DFT results

In the lab, SiSe2 (phase not stated) shows a standard entropy of 94.2 J/(mol K) (298 K). According to r²SCAN+rVV10, SiSe2 [No. 122] has a vibrational entropy (50 K) of 13.5 J/(mol K), a vibrational entropy (100 K) of 35.7 J/(mol K), a vibrational entropy (200 K) of 70.5 J/(mol K), a vibrational entropy (298 K) of 95.4 J/(mol K), a vibrational entropy (600 K) of 144.3 J/(mol K) and a vibrational entropy (1000 K) of 181.8 J/(mol K).